Calculated properties

| formula | symmetry | functional | minimum optical phonon frequency ω$_{min}$ at the Γ point (imaginary modes negative) [1/cm] |
|---|---|---|---|
| Hf3ZrO | Pm-3m | DFT (LDA) | 115.2 |
| In2Ga2As3Sb | Amm2 | hybrid DFT (HSE06) | 39.32 |